Simulation summary

RbNaHfF$_{6}$ [P4/nmm] | r2SCAN | mass density 4.18 g cm⁻³ | E$_{hull}$ (compound itself excluded from the hull) 11 meV atom⁻¹ | cohesive energy (E$_{coh}$) 5.17 eV/atom
hexagonal Li3P [P63/mmc], +2% biaxial strain in the (11-20) plane | PBEsol | mass density 1.452 g cm⁻³ | strain perpendicular to the (11$\bar{2}$0) plane -0.544 %; vs measured: unstrained Li3P (hexagonal, P63/mmc): density = 1.43 g/cm³
Ta2H [P23] | r2SCAN | mass density 15.48 g cm⁻³ | E$_{hull}$ (compound itself excluded from the hull) 67 meV atom⁻¹ | cohesive energy (E$_{coh}$) 6.20 eV/atom | density of states at the Fermi energy 0.80 per eV per atom
Sb$_{2}$O$_{3}$ (antimony trioxide) [C2/m] | r2SCAN+rVV10 | mass density 5.31 g cm⁻³ | cohesive energy (E$_{coh}$) 4.23 eV/atom; vs measured: Sb2O3 (phase not stated): cohesive energy = 4.14 eV per atom (heats of formation); Sb2O3 (valentinite, Pccn): density = 5.67 g/cm³
CaRuSi [P4/nmm] | r2SCAN+rVV10 | mass density 4.74 g cm⁻³ | E$_{hull}$ (compound itself excluded from the hull) -60 meV atom⁻¹ | cohesive energy (E$_{coh}$) 5.28 eV/atom | density of states at the Fermi energy 0.34 per eV per atom
CdI2-type titanium dichloride | r2SCAN+U+rVV10 | mass density 2.86 g cm⁻³; vs measured: density = 3.13 g/cm³ (298 K, printed as relative density)
FeNiAs$_{2}$ [Pmma] | r2SCAN | mass density 7.59 g cm⁻³ | E$_{hull}$ (compound itself excluded from the hull) 32 meV atom⁻¹ | cohesive energy (E$_{coh}$) 3.94 eV/atom | density of states at the Fermi energy 0.54 per eV per atom
Hg$_{2}$UO$_{4}$ [Cmmm] | r2SCAN+rVV10 | mass density 8.69 g cm⁻³ | E$_{hull}$ (compound itself excluded from the hull) 66 meV atom⁻¹ | cohesive energy (E$_{coh}$) 4.62 eV/atom
YMnSi [P4/nmm] | r2SCAN+rVV10 | mass density 4.98 g cm⁻³ | E$_{hull}$ (compound itself excluded from the hull) -21 meV atom⁻¹ | cohesive energy (E$_{coh}$) 4.89 eV/atom | density of states at the Fermi energy 0.39 per eV per atom
MoB$_{3}$ (molybdenum triboride) [R$\bar{3}$m] | r2SCAN | mass density 5.81 g cm⁻³ | E$_{hull}$ (compound itself excluded from the hull) 2 meV atom⁻¹ | density of states at the Fermi energy 0.11 per eV per atom
BiNbO4 [Pnna] | r2SCAN | mass density 7.24 g cm⁻³ | E$_{hull}$ (compound itself excluded from the hull) -38 meV atom⁻¹ | cohesive energy (E$_{coh}$) 5.65 eV/atom; vs measured: BiNbO4 (phase not stated): density = 7.297 g/cm³ (from XRD lattice parameters)
NbIBr$_{3}$ [P$\bar{1}$] | r2SCAN | mass density 4.60 g cm⁻³ | E$_{hull}$ (compound itself excluded from the hull) 23 meV atom⁻¹ | cohesive energy (E$_{coh}$) 3.27 eV/atom
double perovskite cesium silver indium bromide [Fm$\bar{3}$m] | r2SCAN+rVV10 | mass density 4.88 g cm⁻³ | E$_{hull}$ (compound itself excluded from the hull) -9 meV atom⁻¹ | cohesive energy (E$_{coh}$) 3.00 eV/atom
MgSO$_{4}$ (magnesium sulfate) [I$\bar{4}$] | r2SCAN | mass density 1.95 g cm⁻³ | E$_{hull}$ (compound itself excluded from the hull) 63 meV atom⁻¹ | cohesive energy (E$_{coh}$) 4.73 eV/atom; vs measured: MgSO4 (orthorhombic): density = 2.908 g/cm³ (calculated crystallographic density); MgSO4 (phase not stated): cohesive energy = 2708.1 kJ/mol (enthalpy of atomisation at 298 K)
K$_{3}$Cu$_{2}$V$_{3}$F$_{22}$ [P$\bar{1}$] | r2SCAN+U+rVV10 | mass density 3.36 g cm⁻³ | E$_{hull}$ (compound itself excluded from the hull) 45 meV atom⁻¹
LiOH (lithium hydroxide) [P6$_{3}$mc] | r2SCAN+rVV10 | mass density 1.51 g cm⁻³ | E$_{hull}$ (compound itself excluded from the hull) 99 meV atom⁻¹ | cohesive energy (E$_{coh}$) 3.84 eV/atom; vs measured: LiOH (P4/nmm): density = 1.45 g/cm³ (298 K), cohesive energy = 1111.1 kJ/mol, or 3.8387 eV per atom (298.15 K, atomisation enthalpy at 298 K)